DFT results

According to r2SCAN+rVV10, La₄AuAsTe₂ in P2/m has a cell volume of 254.0 Å³ and a number of atoms in the cell of 8.